Simulation summary

ZrRhIrCu (space group Pmmm)
functional: r2SCAN
Zr 4d projected DOS at the Fermi level (states/eV per Zr atom): 0.28
Rh 4d projected DOS at the Fermi level (states/eV per Rh atom): 1.08
Ir 5d projected DOS at the Fermi level (states/eV per Ir atom): 1.20
Cu 3d projected DOS at the Fermi level (states/eV per Cu atom): 0.41

PtCu₅ (space group #12)
functional: r2SCAN
Pt 5d projected DOS at the Fermi level (states/eV per Pt atom): 0.28
Cu 3d projected DOS at the Fermi level (states/eV per Cu atom): 0.12

AgAu₄Zn₁₅ (space group #123)
functional: r2SCAN
Ag 4d projected DOS at the Fermi level (states/eV per Ag atom): 0.036
Au 5d projected DOS at the Fermi level (states/eV per Au atom): 0.049
Zn 3d projected DOS at the Fermi level (states/eV per Zn atom): 0.006

Au4Sn2BiSb (space group I4/mmm)
functional: r2SCAN
Au 5d projected DOS at the Fermi level (states/eV per Au atom): 0.11
Sn 5s projected DOS at the Fermi level (states/eV per Sn atom): 0.066
Sn 5p projected DOS at the Fermi level (states/eV per Sn atom): 0.66
Bi 6s projected DOS at the Fermi level (states/eV per Bi atom): 0.032
Bi 6p projected DOS at the Fermi level (states/eV per Bi atom): 0.62
Sb 5s projected DOS at the Fermi level (states/eV per Sb atom): 0.046

Sr2PtAu2 (space group C2/m)
functional: r2SCAN
Sr 4d projected DOS at the Fermi level (states/eV per Sr atom): 0.29
Pt 5d projected DOS at the Fermi level (states/eV per Pt atom): 0.20
Au 5d projected DOS at the Fermi level (states/eV per Au atom): 0.055

Ca2MgAl (space group Fm-3m)
functional: r2SCAN
Ca 3d projected DOS at the Fermi level (states/eV per Ca atom): 0.45
Al 3p projected DOS at the Fermi level (states/eV per Al atom): 0.58

HfCu₆Si₂ (space group #123)
functional: r2SCAN
Hf 5d projected DOS at the Fermi level (states/eV per Hf atom): 0.67
Cu 3d projected DOS at the Fermi level (states/eV per Cu atom): 0.12
Si 3p projected DOS at the Fermi level (states/eV per Si atom): 0.29

Sc₃ZrO₆ (space group #11)
functional: r2SCAN
Sc 3d projected DOS at the Fermi level (states/eV per Sc atom): 0.072
Zr 4d projected DOS at the Fermi level (states/eV per Zr atom): 0.31
O 2p projected DOS at the Fermi level (states/eV per O atom): 0.012

Zr₆Fe₂Ir (space group #71)
functional: r2SCAN
Zr 4d projected DOS at the Fermi level (states/eV per Zr atom): 0.80
Fe 3d projected DOS at the Fermi level (states/eV per Fe atom): 0.56
Ir 5d projected DOS at the Fermi level (states/eV per Ir atom): 0.22

V5Cr5Ge6 (space group Cm)
functional: r2SCAN
V 3d projected DOS at the Fermi level (states/eV per V atom): 0.70
Cr 3d projected DOS at the Fermi level (states/eV per Cr atom): 0.66
Ge 4s projected DOS at the Fermi level (states/eV per Ge atom): 0.032
Ge 4p projected DOS at the Fermi level (states/eV per Ge atom): 0.15

YScNiCu (space group #38)
functional: r2SCAN
Y 4d projected DOS at the Fermi level (states/eV per Y atom): 0.80
Sc 3d projected DOS at the Fermi level (states/eV per Sc atom): 0.78
Ni 3d projected DOS at the Fermi level (states/eV per Ni atom): 0.26
Cu 3d projected DOS at the Fermi level (states/eV per Cu atom): 0.063

Sc₈Zr₄In (space group #12)
functional: r2SCAN
Sc 3d projected DOS at the Fermi level (states/eV per Sc atom): 1.01
Zr 4d projected DOS at the Fermi level (states/eV per Zr atom): 1.12
In 5s projected DOS at the Fermi level (states/eV per In atom): 0.039
In 5p projected DOS at the Fermi level (states/eV per In atom): 0.33